Calculated properties

Task: estimate the DFT (r2SCAN) result for Ni$_{9}$FeHf$_{2}$ [P4/mmm, tetragonal].
Answer: unsigned on-site spin magnetic moment (Fe, w/ SOC) 3.32 μ_B and total spin magnetic moment with spin-orbit coupling 5.42 μB per formula unit

Task: estimate the DFT (LDA) result for Zr4Ti2O3 [C2/m].
Answer: V/N 14 Å³/atom

Task: estimate the DFT (r2SCAN) result for CuYSb$_{2}$ [P4/nmm, tetragonal].
Answer: average interband contribution to Im(ε) in the 800–2500 nm range 17

Task: estimate the r²SCAN+rVV10 result for a-InZnSiO$_{x}$ (In:Zn:Si = 62:25:13) (remark: a learned potential made the glass; this method failed its lab check; its conductivities tend to be low).
Answer: thermal conductivity (Allen-Feldman, 600 K) 0.788 W/(m·K)

Task: estimate the DFT (r2SCAN) result for ordered Mg$_{0.5}$Zn$_{0.5}$F$_{2}$ [Pnc2, orthorhombic] (at 300 K).
Answer: lattice contribution to the thermal conductivity along a within one grain of size 100 nm 4.8 W/(m·K), b-axis lattice thermal conductivity of a single 100 nm grain 4.4 W/(m·K) and intragranular κ$_{lat}$ along the c axis (grain size 100 nm) 5.2 W/(m·K)

Task: estimate the r²SCAN+rVV10 result for InZrSb [P4/nmm, tetragonal].
Answer: magnitude of C$_{Q}$(In) 141 MHz, highest-frequency In NQR line 23.6 MHz, principal component of the electric field gradient at the antimony site 8.69 ×10²¹ V/m², asymmetry parameter of the electric field gradient at Sb 0.00, magnitude of C$_{Q}$(Sb) 114 MHz and highest-frequency Sb NQR line 34.2 MHz

Task: estimate the DFT (r2SCAN) result for Nb3Rh2Au [P4/mmm].
Answer: CIE L* 83, CIELAB a* -1, b* 6 and C* value in CIELAB color space 7

Q: What does r²SCAN+rVV10 give for SnCaAs [P4/nmm, tetragonal]?
A: The average Bader volume per Ca atom is 14.5 Å3, the average Bader volume per Sn atom is 29.1 Å3 and the average Bader volume per As atom is 36.6 Å3.

Q: What does HSE06 + spin-orbit coupling give for InAs/InP$_{0.875}$As$_{0.125}$ grown on InAs$_{0.75}$P$_{0.25}$(001)?
A: The barrier height for electrons going from InAs to InP0.875As0.125 is 0.404 eV, the barrier height for holes going from InAs to InP0.875As0.125 is 0.288 eV, the calculated band gap of InAs is 0.308 eV and the calculated band gap of InP0.875As0.125 is 1.00 eV.

Task: estimate the GAM result for In$_{2}$GaFe$_{5}$ [P4/mmm, tetragonal] (at 5 GPa).
Answer: net magnetic moment μ 1.6 μ_B/atom

Task: estimate the DFT (r2SCAN) result for the (110) surface of Bi2CoFeO6 [Cm] (remark: may be polar).
Answer: surface formation energy 0.8 J/m2

Q: What does DFT (r2SCAN) give for Pd8SbAs2 [C2/m] (remark: metallic, and in good metals electrons carry most of the heat)?
A: The B/G ratio is 4.57, the speed of sound (longitudinal) is 4.23 km/s, the transverse sound velocity is 1.74 km/s, the average elastic wave velocity v$_{m}$ is 1.97 km/s, the characteristic Debye temperature Θ is 233 K and the theoretical minimum κ$_{L}$ is 0.68 W/(m·K).

Q: What does DFT (r2SCAN) give for VNb$_{6}$Ti [Cmmm, orthorhombic]?
A: The ε$_{2}$^inter(3 eV) is 18 and the ε$_{2}$^inter(5 eV) is 15.

Task: estimate the DFT (r2SCAN) result for Zr8C4N3 [C2/m].
Answer: unscreened free-carrier plasma energy ħω_p 3.57 eV, minimum Drude plasma frequency over polarization directions 3.39 eV, ħω of the lowest plasmon 16.48 eV, plasmonic figure of merit −ε′/ε″ at 633 nm 0.01, α$_{s}$ (opaque sample) 49 % and fraction of daylight transmitted by a 10-nm-thick film 38 %

Task: estimate the DFT (r2SCAN) result for ZnCuBa$_{2}$ [R3m, rhombohedral] (at 1.5 GPa).
Answer: dilatation ΔV/V -8.450 %

Task: estimate the DFT (r2SCAN) result for Ni$_{9}$Cr$_{2}$As [P$\bar{1}$, triclinic].
Answer: shortest Cr–Ni distance 2.45 Å, shortest Ni–Ni distance 2.45 Å and shortest Ni–As distance 2.47 Å

Q: What does r²SCAN with HSE06 band edges give for N$_{Zn}$ in ZnBa$_{2}$N$_{2}$ [I4/mmm, tetragonal] (in the growth that favours it most) (remark: further charges may be stable)?
A: The formation energy at the VBM for charge state +1 is 0.63 eV.

Task: estimate the DFT (r2SCAN) result for AgPd$_{9}$Ta$_{2}$ [P4/mmm, tetragonal].
Answer: number of 5d electrons per tantalum atom in filled states 3.6, mean energy of the filled tantalum 5d states measured from the Fermi level -3.69 eV, number of 4d electrons per palladium atom in filled states 9.3, mean energy of the filled palladium 4d states measured from the Fermi level -3.36 eV, number of 4d electrons per silver atom in filled states 9.8 and mean energy of the filled silver 4d states measured from the Fermi level -4.20 eV

Q: What does DFT (r2SCAN) give for MgYErS$_{4}$ [Imma, orthorhombic]?
A: The energy offset between the first and second valence bands is 0.00 eV.

Q: What does DFT (r2SCAN) give for Cr$_{3}$W$_{4}$V [P4/mmm, tetragonal]?
A: The volume-normalized absorption cross section of a small nanosphere in water (400–700 nm) is 8.9 μm²/μm³ and the volume-normalized absorption cross section of a small nanosphere in water (700–1350 nm) is 3.9 μm²/μm³.

Task: estimate the HSE06 + spin-orbit coupling result for In$_{0.125}$Al$_{0.875}$As$_{0.3125}$P$_{0.6875}$/GaAs grown on GaAs(001).
Answer: barrier height for electrons going from In$_{0.125}$Al$_{0.875}$As$_{0.3125}$P$_{0.6875}$ to GaAs 0.091 eV, barrier height for holes going from In$_{0.125}$Al$_{0.875}$As$_{0.3125}$P$_{0.6875}$ to GaAs -0.745 eV, calculated band gap of In$_{0.125}$Al$_{0.875}$As$_{0.3125}$P$_{0.6875}$ 1.959 eV and calculated band gap of GaAs 1.304 eV

Task: estimate the DFT (r2SCAN) result for CuSe$_{2}$ [Pa$\bar{3}$, cubic].
Answer: volume-normalized absorption cross section of a small nanosphere in water (400–700 nm) 14 μm²/μm³ and volume-normalized absorption cross section of a small nanosphere in water (700–1350 nm) 17 μm²/μm³

Q: What does r²SCAN+rVV10 give for Al$_{3}$AgAs$_{2}$Te$_{2}$ [P$\bar{4}$m2, tetragonal] (at 300 K)?
A: The lattice contribution to the thermal conductivity along a within one grain of size 100 nm is 2.9 W/(m·K), the b-axis lattice thermal conductivity of a single 100 nm grain is 2.9 W/(m·K) and the intragranular κ$_{lat}$ along the c axis (grain size 100 nm) is 0.61 W/(m·K).

Task: estimate the DFT-PBEsol result for ordered CsCl$_{0.2}$I$_{0.8}$ [Immm, orthorhombic] (on the lattice of Rb5ClI4) (remark: without LO-TO splitting).
Answer: highest optical phonon frequency at Γ 141 1/cm